First-principles data

Formula; Symmetry; Functional; ΔE_f [eV per atom]
monoclinic Pt₃S₂O₂Te₂; Cm, monoclinic; DFT (r2SCAN); -0.32
LiCrGeO4; Imma; r²SCAN+U; -2.24